{"compound": "HfWO4", "space_group": "C2/m", "method": "DFT (r2SCAN)", "heat of formation [eV per atom]": -2.75}
{"compound": "W2IrRh", "space_group": "P4/mmm", "method": "DFT (r2SCAN)", "heat of formation [eV per atom]": -0.22}